Ti₃In₂Se₆ (#12) by r2SCAN meta-GGA → unit cell volume 528.6 Å³, number of formula units Z 2
KLi₄Sb₄ (#71) by DFT (PBEsol) → unit cell volume (Z = 2) 411.7 Å³